r2SCAN+D3(BJ) run on C12H11Cl3CoN6 (P-1), at 2 GPa (remark: doubtful: two programs disagree under rVV10) finished: longest distance from Cl to its first shell of neighbours = 2.481 Å